Computed values

| crystal | space group | method | result |
|---|---|---|---|
| Y2TaCo2 | Immm | DFT-PBEsol | conventional cell volume 186.4 Å³; number of formula units Z 2; volume per atom 18.64 Å³ |
| CuIn5S8 | F-43m | DFT-r2SCAN | conventional cell volume (Z = 4) 1235 Å³; volume per atom 22.06 Å³ |
| rhombohedral gallium(III) fluoride | - | DFT-r2SCAN | conventional cell volume (hexagonal axes) 277.9 Å³; number of formula units Z 6; volume per atom 11.58 Å³ |
| ZrNbN2 | Pmmn | PET-MAD-S 1.6 (machine-learned potential) | conventional cell volume (8 atoms) 92.24 Å³ |
| CoNi3B2 | Fmm2 | DFT-r2SCAN | conventional cell volume (24 atoms) 205.2 Å³; volume per atom 8.550 Å³ |
| V2Os2H3 | Pbam | DFT-r2SCAN | conventional cell volume 119.4 Å³; number of formula units Z 2; volume per atom 8.530 Å³ |
| NaLa2Sb3O11 | Pn-3 | DFT-r2SCAN | conventional cell volume (Z = 4) 879.9 Å³; volume per atom 12.94 Å³ |
| Ag2Al6AsP3Te4 | Fmm2 | DFT-HSE06 | conventional cell volume (64 atoms) 1635 Å³ |
| NdTiTaO6 | P312 | r2SCANh | conventional cell volume 118.0 Å³; number of formula units Z 1 |
| Mg2FeNb2O8 | C2/c | r2SCAN+U | conventional cell volume (52 atoms) 584.0 Å³ |
| Zr4TcB2As | Amm2 | DFT-r2SCAN | conventional cell volume (Z = 2) 252.2 Å³; volume per atom 15.76 Å³ |
| CsRbLi6S4 | Cm | r2SCAN+rVV10 | conventional cell volume (24 atoms) 502.6 Å³ |
| NaCu4S3 | P4/mmm | DFT-r2SCAN | conventional cell volume 129.7 Å³; number of formula units Z 1 |
| KTi2F7 | Cmmm | DFT-r2SCAN | conventional cell volume 261.2 Å³; number of formula units Z 2 |
| Rb(H2SeO3)(HSeO3) | P212121 | B3LYP | conventional cell volume (Z = 4) 740.2 Å³ |
| Sn3TeSe8 | R-3m | r2SCAN+D3(BJ) | conventional cell volume (hexagonal axes, Z = 3) 969.9 Å³ |